Within AM05, LiO<sub>8</sub> (C2, #5) is found to have a cell volume of 194.0 Å³ and a number of atoms in the cell of 18.

Within r2SCAN, wurtzite BeSe (P6<sub>3</sub>mc, #186) is found to have a cell volume (Z = 2) of 68.88 Å³.

SrAg<sub>3</sub>Ga<sub>4</sub> (P4/mmm, #123) was studied in PBEsol, where its cell volume (Z = 1) equals 164.0 Å³ and its volume per atom equals 20.50 Å³.

Within r2SCAN, GeSi<sub>4</sub> (I4<sub>1</sub>/amd, #141) is found to have a cell volume of 411.5 Å³ and a number of formula units Z of 4.

Within SevenNet-0+D3(BJ) (machine-learned potential), cubic SrZrO3 (Pm-3m) is found to have a cell volume (5 atoms) of 72.81 Å³ and a volume per atom of 14.56 Å³.

MgPb2ZnTe4 (Pmm2) was studied in vdW-DF3-opt2, where its cell volume equals 307.1 Å³ and its number of formula units Z equals 1.

Within EAM (force field), α-Ta is found to have a cell volume (2 atoms) of 36.02 Å³ and a volume per atom of 18.01 Å³.

Cu<sub>3</sub>Ag<sub>3</sub>O<sub>2</sub> (P1, #1) was studied in HSE06, where its cell volume equals 106.5 Å³, its number of formula units Z equals 1 and its volume per atom equals 13.32 Å³.